Simulation summary

We ran r2SCAN+rVV10 on In6Sn7 in R-3m and found that its cell volume (hexagonal axes) is 1096 Å³ and its number of atoms in the cell is 39.
When Co2RuSi3 in P4/mmm, #123 is calculated with LDA, the cell volume is 64.99 Å³ and the number of formula units Z is 1.
We ran PBEsol on InSc2YN4 in P2/m, #10 and found that its cell volume (8 atoms) is 98.37 Å³.
We ran PBEsol on ZrFeGa in P-62m and found that its cell volume is 135.4 Å³ and its number of atoms in the cell is 9.
We ran PBEsol on K2BaSnO4 in C2/m and found that its cell volume is 274.0 Å³ and its number of formula units Z is 2.
We ran r²SCAN on Rb3RhO2 in P41212 and found that its cell volume is 607.9 Å³ and its number of atoms in the cell is 24.
When In3AlN4 in Cm is calculated with revPBE, the cell volume is 236.2 Å³ and the number of atoms in the cell is 16.
When Ga7P2As4Sb in R3m, #160 is calculated with PET-OMAD-S (machine-learned potential), the cell volume (hexagonal axes) is 953.2 Å³, the number of formula units Z is 3 and the volume per atom is 22.70 Å³.
We ran LDA on Mg2RbCsBr6 in P-6m2, #187 and found that its cell volume is 296.8 Å³ and its number of atoms in the cell is 10.
When AgAl3In2Se8 in P-4 is calculated with PET-OMat-S (machine-learned potential), the cell volume (14 atoms) is 384.9 Å³.
We ran PBEsol on Sr2Ti3O8 in C2/m and found that its cell volume (26 atoms) is 342.3 Å³.
We ran r²SCAN on TiZrSr2O6 in Fm-3m, #225 and found that its cell volume is 521.4 Å³ and its number of formula units Z is 4.
We ran r²SCAN on Li3Sb5O13 in R3, #146 and found that its cell volume (hexagonal axes, Z = 3) is 815.2 Å³.
We ran LDA on Al2Ag2Se3S in C2, #5 and found that its cell volume (16 atoms) is 359.1 Å³.
When Mg4LaIn3 in P4/mmm is calculated with HSE06, the cell volume is 211.5 Å³, the number of formula units Z is 1 and the volume per atom is 26.44 Å³.
When Pt9CrZr2 in P4/mmm, #123 is calculated with r²SCAN, the cell volume is 190.0 Å³ and the number of atoms in the cell is 12.
We ran PBEsol on L12-ordered PtFe3 and found that its cell volume (4 atoms) is 49.52 Å³ and its volume per atom is 12.38 Å³.
We ran r²SCAN on Y2Ca3Si3O12 in Ia-3d, #230 and found that its cell volume (Z = 8) is 1974 Å³ and its volume per atom is 12.34 Å³.
When Be2CuNi2Hf in Cmmm, #65 is calculated with r²SCAN, the cell volume (12 atoms) is 137.9 Å³ and the volume per atom is 11.49 Å³.
We ran r²SCAN on TiFe2Ga5 in I4/mmm and found that its cell volume (Z = 2) is 226.2 Å³ and its volume per atom is 14.13 Å³.
We ran PBEsol on Pd6Te5S in R32, #155 and found that its cell volume (hexagonal axes) is 727.4 Å³ and its number of atoms in the cell is 36.
We ran r2SCAN+U on SrNi2As2O8 in R-3, #148 and found that its cell volume (hexagonal axes) is 471.1 Å³, its number of formula units Z is 3 and its volume per atom is 12.08 Å³.
We ran HSE06 on Sc2GaAlN4 in P4mm and found that its cell volume (8 atoms) is 81.73 Å³ and its volume per atom is 10.22 Å³.
When AgKF2 in Pmma, #51 is calculated with r²SCAN, the cell volume (Z = 2) is 130.3 Å³.